DFT (r2SCAN) gives SiO2 (space group P6222) (remark: doubtful) a unit cell volume (Z = 3) of 123.0 Å³.

DFT (PBEsol) predicts that VCoNiSi3 (space group R3m, #160) has a volume of the unit cell (hexagonal axes) of 232.0 Å³ and a number of formula units Z of 3.

PW91 predicts that MgCdSe2 (space group R-3m, #166) has a volume of the unit cell (hexagonal axes) of 268.2 Å³ and a number of formula units Z of 3.

SevenNet-l3i5 (machine-learned potential) gives CuPtCo2O4 (space group P2/m, #10) a unit-cell volume (8 atoms) of 86.66 Å³ and a volume per atom of 10.83 Å³.

MACE-MPA-0 (machine-learned potential) predicts that K2CaIBr3 (space group Cm, #8) has a conventional cell volume (Z = 2) of 512.4 Å³.

DFT (r2SCAN) predicts that Ti2SiO6 (space group Fdd2) has a unit cell volume (72 atoms) of 812.2 Å³.

DFT (PBEsol) gives MgScGa (space group Pnma, #62) a unit-cell volume of 234.7 Å³ and a number of formula units Z of 4.

PET-OMAD-S (machine-learned potential) gives wurtzite aluminium antimonide a conventional cell volume of 116.5 Å³ and a number of formula units Z of 2.

WC gives IrPt3 (space group P4/mmm, #123) a unit cell volume (Z = 1) of 59.59 Å³.

DFT (PBE) predicts that HfRhGe (space group P-62m, #189) has a volume of the conventional unit cell (Z = 3) of 150.2 Å³.

HISS predicts that Zr2Co4MgZn (space group Amm2, #38) has a unit cell volume (16 atoms) of 220.3 Å³.

rev-vdW-DF2 predicts that TlOH·H2O (space group P21/c, #14) has a cell volume of 281.8 Å³, a number of formula units Z of 4 and a volume per atom of 11.74 Å³.

r2SCAN+rVV10 predicts that Mg2CoH5 (space group I4mm) has a cell volume V (Z = 2) of 126.9 Å³.

DFT (PBEsol) predicts that NbCu2Al3 (space group P4/mmm) has a unit cell volume of 84.11 Å³ and a number of atoms in the cell of 6.

DFT (r2SCAN) gives Co2Ni2Cu3 (space group Imm2, #44) a cell volume V (Z = 2) of 154.4 Å³.

GFN1-xTB (tight binding) gives Pb5STe4 (space group I4/mmm, #139) a volume of the unit cell of 574.0 Å³ and a number of formula units Z of 2.